We ran MACE-MPA-0 (machine-learned potential) on tetragonal LaScAs (P4/nmm) and found that its conventional cell volume is 146.8 Å³ and its number of atoms in the cell is 6.

We ran LDA on orthorhombic Cd₂AlAsN₄ (Pmn2₁) and found that its unit cell volume is 201.9 Å³, its number of atoms in the cell is 16 and its volume per atom is 12.62 Å³.

When monoclinic dilithium metasilicate (Cc) is calculated with SevenNet-l3i5 (machine-learned potential), the cell volume is 245.2 Å³ and the number of atoms in the cell is 24.

We ran r²SCAN on tetragonal Li₂NiGe₂ (I4₁/amd) and found that its unit cell volume (Z = 4) is 284.4 Å³ and its volume per atom is 14.22 Å³.

We ran PBEsol on TaNbInC (P-3m1) and found that its volume of the conventional unit cell (8 atoms) is 123.1 Å³.

When Rb12GaGe4TaS18 (Cm) is calculated with r2SCAN+rVV10, the volume of the unit cell is 2186 Å³ and the number of formula units Z is 2.

We ran r2SCAN+rVV10 on orthorhombic SrCaZnSbP (Cmc2₁) and found that its cell volume (20 atoms) is 542.0 Å³.

When orthorhombic Zr₄Ge₃Si₅ (Amm2) is calculated with r²SCAN, the conventional cell volume (24 atoms) is 415.9 Å³.